When LiTi3N4 [Cmmm] is calculated with PBEsol, Reuss's bound at 300 K, the PBEsol Reuss bulk modulus K<sub>R</sub> at 300 K is 231 GPa.
We ran PBEsol, Reuss's bound at 300 K on intermetallic Ta<sub>2</sub>AuBe<sub>2</sub> [P4/mbm, tetragonal] and found that its PBEsol Reuss bulk modulus K<sub>R</sub> at 300 K is 196.7 GPa.
When intermetallic CaPbSn [Cmcm, orthorhombic] is calculated with PBEsol, Reuss's bound at 300 K, the PBEsol Reuss bulk modulus K<sub>R</sub> at 300 K is 38 GPa.
We ran PBEsol, Reuss's bound at 300 K on LuUC₂ [No. 166] and found that its PBEsol Reuss bulk modulus K<sub>R</sub> at 300 K is 171.4 GPa.
We ran PBEsol, Reuss's bound at 300 K on the zirconium nitride Zr<sub>6</sub>N [R-3, rhombohedral] and found that its PBEsol Reuss bulk modulus K<sub>R</sub> at 300 K is 113.1 GPa.
We ran PBEsol, Reuss's bound at 300 K on the radium yttrium tantalum oxide Ra<sub>2</sub>YTaO<sub>6</sub> [Fm-3m, cubic] and found that its PBEsol Reuss bulk modulus K<sub>R</sub> at 300 K is 142.8 GPa.
We ran PBEsol, Reuss's bound at 300 K on intermetallic Zr<sub>5</sub>BeSn<sub>3</sub> [P6<sub>3</sub>/mcm, hexagonal] and found that its PBEsol Reuss bulk modulus K<sub>R</sub> at 300 K is 115.4 GPa.